Computed values

With HSE06+SOC, we obtain for the MgTe0.125Se0.875/Cd0.8125Hg0.1875S heterojunction on a (001) InP substrate a CBO (Cd0.8125Hg0.1875S relative to MgTe0.125Se0.875) of -1.436 eV, a VBO (MgTe0.125Se0.875 relative to Cd0.8125Hg0.1875S) of 0.122 eV, a calculated band gap E_g of MgTe0.125Se0.875 of 3.040 eV and a calculated band gap E_g of Cd0.8125Hg0.1875S of 1.727 eV.

With HSE06+SOC, we obtain for the Al0.1875In0.8125Sb/Ga0.375Al0.625Sb heterojunction on a (001) In0.375Al0.625Sb substrate a CBO (Ga0.375Al0.625Sb relative to Al0.1875In0.8125Sb) of 0.384 eV, a VBO (Al0.1875In0.8125Sb relative to Ga0.375Al0.625Sb) of 0.190 eV, a calculated band gap E_g of Al0.1875In0.8125Sb of 0.473 eV and a calculated band gap E_g of Ga0.375Al0.625Sb of 1.05 eV.